Calculated properties

The (10-11) face of rhombohedral La9Al5Se21 (R3, no. 146) was studied in r²SCAN, where its surface energy γ equals 0.62 J m⁻².

Within r²SCAN+rVV10, the (1 0 3) face of tetragonal Ba2Mn2BeAs2Te2 (P-4m2, no. 115) is found to have a surface energy γ of 0.64 J m⁻².

Within r²SCAN, the (1 0 3) face of tetragonal Zr3Ag2Al (P4/mmm, no. 123) is found to have a surface energy γ of 1.61 J m⁻².

Within r²SCAN, the (1 1 1) face of half-Heusler HfIrBi is found to have a surface energy γ of 1.61 J m⁻².

Within r²SCAN, the (1 0 2) face of tetragonal TaCu3 (P4/mmm, no. 123) is found to have a surface energy γ of 1.97 J m⁻².

Within r²SCAN, the (001) surface of Ti8C3N4 (C2/m) is found to have a surface energy γ of 1.75 J m⁻².

The (0 2 1) face of monoclinic Pt8CuAg13Au2 (Cm, no. 8) was studied in r²SCAN, where its surface energy γ equals 1.22 J m⁻².

Within GGA-PBEsol, the (1 1 3) face of tetragonal Cr5B4 (P4_2/mmc, no. 131) (no spin) is found to have a surface energy γ of 3.39 J m⁻².

Within r²SCAN, the (10-10) surface of Cs3K2AgSb2 (R-3m) (8.9 Å film) is found to have a surface energy γ of 0.37 J m⁻².

The (-1 1 2) face of triclinic bismuth nickel oxide (outermost layer a half-occupied layer of O, subsurface a half-occupied layer of O, 2 O and O) was studied in r²SCAN+U, where its surface energy γ equals 1.06 J m⁻².

The (100) surface of Ti3Se (I-4) (10.1 Å film) was studied in GGA-PBEsol, where its surface energy γ equals 1.95 J m⁻².

The (1 1 1) face of cubic Cs2PoI6 (Fm-3m, no. 225) (outermost layer CsI3, subsurface Po) was studied in r²SCAN+rVV10, where its surface energy γ equals 0.13 J m⁻².

The (0 1 0) face of orthorhombic Pd8AuIn2 (Immm, no. 71) (10.6 Å film) was studied in PET-OMat-S (machine-learned potential), where its surface energy γ equals 1.23 J m⁻².

Within LDA, the (100) surface of Cd2HgS2Te (I-4m2) (6.5 Å film) (remark: doubtful: it includes the strain energy of another functional's geometry) is found to have a surface energy γ of 0.47 J m⁻².

The (3 1 1) face of cubic Cs2CuInCl6 (Fm-3m, no. 225) was studied in r²SCAN, where its surface energy γ equals 0.18 J m⁻².

Within r²SCAN, the (1 0 -1) face of triclinic Mg8Hg3SnSe12 (P1, no. 1) is found to have a surface energy γ of 0.30 J m⁻².